tetragonal In₃GaAs₄ (P4̄m2) by LDA => volume of the conventional unit cell (8 atoms) 210.2 Å³
CoNi3Si8 (Pmmm) by LDA => volume of the conventional unit cell 151.2 Å³, number of formula units Z 1, volume per atom 12.60 Å³
trigonal Sr₂MgH₆ (P3̄m1) by r²SCAN+rVV10 => volume of the conventional unit cell 107.3 Å³, number of atoms in the cell 9, volume per atom 11.92 Å³
HgZn3S3Se (P3m1) by r²SCAN => volume of the conventional unit cell (8 atoms) 173.6 Å³, volume per atom 21.69 Å³
tetragonal SbICl₆ (P4̄2₁m) by r²SCAN+D3(BJ) => volume of the conventional unit cell (Z = 2) 514.9 Å³
cubic Sc₂RuPt (Fm3̄m) by PET-OMat-S (machine-learned potential) => volume of the conventional unit cell (Z = 4) 274.0 Å³
monoclinic CrWO₆ (P2₁/c) by HSE06 => volume of the conventional unit cell (32 atoms) 574.1 Å³
NaSrBi2Se4 (I-4m2) by r²SCAN+rVV10 => volume of the conventional unit cell (16 atoms) 445.9 Å³
zinc blende AlAs (F4̄3m) by PBEsol => volume of the conventional unit cell (8 atoms) 183.4 Å³
monoclinic Ta₂IrAl₅ (C2/m) by HSE03 => volume of the conventional unit cell 252.8 Å³, number of atoms in the cell 16, volume per atom 15.80 Å³
monoclinic Na₃Sc₂PuTe₆ (C2/m) by r²SCAN+rVV10 => volume of the conventional unit cell (24 atoms) 715.0 Å³
CsRb4I4Cl (Immm) by r²SCAN+D3(BJ)-ATM => volume of the conventional unit cell 956.6 Å³, number of formula units Z 2, volume per atom 47.83 Å³
monoclinic Na₂YScSeS₃ (Pm) by r²SCAN+SOC => volume of the conventional unit cell (8 atoms) 176.9 Å³
Ga2BSb3 (P3m1) by PBEsol => volume of the conventional unit cell (Z = 1) 149.0 Å³, volume per atom 24.83 Å³
WMo3Te8 (P63/mmc) by r²SCAN+rVV10 => volume of the conventional unit cell 616.6 Å³, number of formula units Z 2
RbAuO2 (Cmcm) by HSE06 => volume of the conventional unit cell (16 atoms) 353.8 Å³, volume per atom 22.11 Å³
orthorhombic PdNiGeSi (Pmn2₁) by PBE => volume of the conventional unit cell (Z = 2) 115.7 Å³
tetragonal LiCa₂Mg (P4/mmm) by r²SCAN => volume of the conventional unit cell 127.2 Å³, number of atoms in the cell 4
tetragonal Sr₂CoRuO₆ (P4/mbm) by r²SCAN => volume of the conventional unit cell (20 atoms) 235.6 Å³
ThPd2 (I4/mmm) by r²SCAN => volume of the conventional unit cell 251.3 Å³, number of atoms in the cell 12, volume per atom 20.94 Å³
monoclinic BeSn₂N₂ (P2₁) by r²SCAN+rVV10 => volume of the conventional unit cell (Z = 4) 323.6 Å³
chalcopyrite ZnGeP₂ by r²SCAN => volume of the conventional unit cell (Z = 4) 318.7 Å³
tetragonal Ca₄PbTe₅ (I4/mmm) by PBEsol => volume of the conventional unit cell 634.7 Å³, number of formula units Z 2
tetragonal AlGa (P4/mmm) by PBE => volume of the conventional unit cell 35.11 Å³, number of formula units Z 1, volume per atom 17.55 Å³
Mg2SeS (Pnma) by SCAN => volume of the conventional unit cell 397.9 Å³, number of formula units Z 4, volume per atom 24.87 Å³
trigonal NaMgVF₆ (P3̄1c) by PBE+U => volume of the conventional unit cell 219.1 Å³, number of atoms in the cell 18, volume per atom 12.17 Å³
cubic Ba₂AcBiO₆ (Fm3̄m) by r²SCANh => volume of the conventional unit cell (40 atoms) 716.4 Å³, volume per atom 17.91 Å³
triclinic NaMoSe₂ (P1̄) by HSEsol => volume of the conventional unit cell 304.8 Å³, number of atoms in the cell 16
orthorhombic TiMoSi₄ (F222) by PBEsol => volume of the conventional unit cell (24 atoms) 324.2 Å³
orthorhombic IrPtGe₂ (Pmn2₁) by MACE-MPA-0 (machine-learned potential) => volume of the conventional unit cell 130.4 Å³, number of atoms in the cell 8
rhombohedral Sr₂Mg₃Ga (R3̄m) by HSE06 => volume of the conventional unit cell (hexagonal axes, Z = 3) 522.6 Å³
rhombohedral KYS₂ (R3̄m) by PET-OMat-S (machine-learned potential) => volume of the conventional unit cell (hexagonal axes, 12 atoms) 314.2 Å³